Simulation summary

| Crystal | Symmetry | System | lab value | Functional | Remark | Calculated band gap [eV] |
|---|---|---|---|---|---|---|
| Ca4SbTe2Cl | I4/mmm | - | - | r²SCAN50 | - | 4.1 |
| zinc-blende ZnS | F-43m | +6.75% shear deformation between [110] and [001] | unstrained ZnS (zincblende, F-43m): band gap = 3.66 eV (300 K) | AK13 | - | 3.5 |
| orthorhombic Ba4SbCl5 | Immm | same cell size and shape as Ba4AsCl5 | - | DD-PBE0 | - | 2.5 |
| Mg2La2Pd | I4/mmm | +3% biaxial strain in the (001) plane | - | PBEsol+DMFT | - | 0.0 |
| AgZn2InTe4 | I-42m | - | - | G0W0 with spin-orbit coupling | - | 1.4 |
| tetragonal CuIn2AsTe2 | I-4m2 | - | - | HSE06 | - | 0.6 |
| Y3CuGeSe7 | P63 | - | - | an optimally tuned hybrid with spin-orbit coupling | - | 2.2 |
| monoclinic HfSnSe4 | P2/m | same cell size and shape as HfTiSe4 | - | HSE06+D3(BJ) | doubtful | 0.3 |
| rhombohedral MgCd2Sn2Se5 | R3m | R3m atomic arrangement with 20% mixed pairs | - | optPBE-vdW | - | 0.0 |
| CuC4N2H4Cl2 | C2/m | - | - | PBEsol+DMFT | - | 1.8 |
| cubic Pd6Cu2B | Fm-3m | - | - | OFR2 | - | 0.0 |
| monoclinic CaLaPt4 | C2/m | - | - | HSE06 | - | 0.0 |
| Ba7TiW8O32 | I-4 | - | - | B3LYP | - | 3.0 |
| monoclinic Sr2MgCl6 | P21/c | - | - | HSE06 | - | 7.0 |
| TiIrRhPt | Pmmm | - | - | PBEsol+DMFT | - | 0.0 |
| RbLi2Bi | Pmmn | on the lattice of CsLi2Bi | - | DD-RSH-CAM | - | 0.8 |